Computed values

hexagonal Ga3Nd3Ge2O10S3 (space group P-62c) by revPBE+D3 => formation energy -2.12 eV/atom
Ti3Mo3Au2 (space group R32) by rev-vdW-DF2 (remark: doubtful: it includes the strain energy of another functional's geometry) => formation energy -0.23 eV/atom